Calculated properties

r2SCAN predicts that Co1 Sc1 Si3 (Cmmm, No. 65) has a volume of the unit cell of 301.0 Å³ and a number of atoms in the cell of 20.

PBEsol gives Au1 Pd3 Zr4 (Pm, No. 6) a volume of the unit cell of 150.2 Å³ and a number of formula units Z of 1.

PBEsol predicts that Co1 Ni1 Pd2 (Pmm2, No. 25) has a volume of the unit cell (Z = 1) of 50.63 Å³.

HSE06 predicts that Ag3 Zr1 (P6₃/mmc, No. 194) has a volume of the unit cell (Z = 2) of 150.9 Å³.